Simulation summary

HSE06 run on ordered Hf0.5Zr0.5O2 (space group Pc), La–La complex (La_Hf–La_Hf), modeled as an ordered alloy (remark: La_Hf–La_Hf(-2) can rearrange into a lower defect; La_Hf–La_Hf can rearrange into a lower defect) finished: total magnetization for charge state q = -2 = 0 μB